Simulation summary

Compound, Symmetry, Case, Method, Remark, Heat of formation [eV atom⁻¹], lab value
BaO6ScSrTa, Cm, -, GGA-PBEsol, -, -3.29, -
Li2P2Si, Fdd2, -, r²SCAN, -, -0.61, -
AlCuP4Sn2, Pc, -, r2SCAN+rVV10, -, -0.26, -
I8Li6Pb, Fm-3m, -, r2SCAN+rVV10, -, -1.22, -
CaCu4In, F-43m, -, r²SCAN, -, -0.19, -
PbPtO4, C2/m, -, r2SCAN+rVV10, -, -0.81, -
Al3O6Y, C2/c, -, r²SCAN, -, -3.45, -
Cl10NaPu4, I4/m, -, r2SCAN+U, -, -2.36, -
AlCr2O7Sr2Y, Ima2, -, r2SCAN+U, -, -2.99, -
Cd5STe3Se, Pm, -, PET-OMat-S (machine-learned potential), -, -0.50, -
Al8Pd3Y3, C2/m, -, r²SCAN, -, -0.73, -
F3InSn, Cmcm, -, r2SCAN+rVV10, -, -2.17, -
CdI2-type Te2Ti, -, -, vdW-DF3-opt2, -, -0.71, formation enthalpy = -50.9 kcal/mol
AsCa2Ni4P3, P-4m2, -, r²SCAN, -, -0.82, -
C3HClS3, P21/c, -, r2SCAN+rVV10, -, 0.14, -
ScRh2Hg2, Cmmm, no spin, r²SCAN, -, -0.40, -
Au3LaY2, Cmmm, -, r²SCAN, -, -0.88, -
Cr3NNi2, P4132, -, r²SCAN, -, -0.22, -
AlCaInTe4, P4/nbm, -, TM, doubtful: it includes the strain energy of another functional's geometry, -0.74, -
Mn4Ir3Ga, I-4m2, -, r²SCAN, -, -0.38, -
GeHf2Nb, P4/mmm, -, r²SCAN, -, -0.36, -
Sc8PtZn2, C2/m, -, r²SCAN, -, -0.39, -
Al4As5B, R3m, -, r2SCAN+rVV10, -, -0.37, -
BiCdIO2, I4mm, -, SOGGA11, -, -0.63, -